Computed values

PBE predicts that Sr₂ZrTiO₆ in Pmm2 has a unit cell volume of 136.3 Å³ and a number of formula units Z of 1. PBEsol predicts that LaPrMo₄Si₄C₂ in I4/mmm has a cell volume of 382.1 Å³ and a number of formula units Z of 2.